KNa₂Mn₂F₇ [I4/mmm]
functional: r²SCAN
net magnetic moment: 0.00 μB per formula unit

KPd₂InTe₄ [I4̄2m]
functional: r²SCAN
net magnetic moment: 0.00 μB per formula unit